Computed values

Ba3Fe2RuO9 (P-3m1) by r²SCAN → mean spins within spheres (Fe) 3.69 μB
tetragonal Mn2TaTi3 (P4/mmm) by r²SCAN → mean spins within spheres (Mn) 1.31 μB